Computed values

formula  symmetry  system  functional  result
RbS3  P-1  -  r²SCAN+rVV10  phonon contribution to the Helmholtz free energy (T = 50 K) 33 meV/atom; phonon contribution to the Helmholtz free energy (T = 100 K) 26 meV/atom; phonon contribution to the Helmholtz free energy (T = 200 K) 1 meV/atom; phonon contribution to the Helmholtz free energy (T = 298 K) -35 meV/atom; phonon contribution to the Helmholtz free energy (T = 600 K) -186 meV/atom; phonon contribution to the Helmholtz free energy (T = 1000 K) -445 meV/atom
La2O2(O2)  C2/m  n-type carriers  r²SCAN + spin-orbit coupling  900 K Seebeck coefficient when doped to 1e+18 carriers per cubic centimeter -782 μV K⁻¹; 900 K Seebeck coefficient when doped to 1e+19 carriers per cubic centimeter -584 μV K⁻¹; 900 K Seebeck coefficient when doped to 1e+20 carriers per cubic centimeter -387 μV K⁻¹; 900 K Seebeck coefficient when doped to 1e+21 carriers per cubic centimeter -196 μV K⁻¹
Y6Ag2Ge  P-62m  -  r²SCAN  yttrium 4d density of states at the Fermi energy per eV per yttrium atom 0.80; silver 4d density of states at the Fermi energy per eV per silver atom 0.052; germanium 4s density of states at the Fermi energy per eV per germanium atom 0.010; germanium 4p density of states at the Fermi energy per eV per germanium atom 0.13
Zn2V2Se3S3  Pm  -  r²SCAN  theoretical density 4.561 g/cm³; mean nearest-neighbour (NN) spacing 2.322 angstrom; lattice parameter a 6.596 angstrom; b-axis length 3.582 angstrom; length of lattice vector c 8.747 angstrom; lattice angle β of the conventional cell 94.69 degrees